Calculated properties

AuPS₄ (P-1, #2), Cl_S center, most favourable growth environment for this defect, position 2i, (x, y, z) = (0.33, 0.97, 0.83) | r2SCAN+rVV10 with HSE06 band edges | formation energy with Fermi level at valence band top (charge +1) 0.43 eV | formation energy with Fermi level at valence band top (charge 0) 1.01 eV | formation energy with Fermi level at valence band top (charge -1) 2.45 eV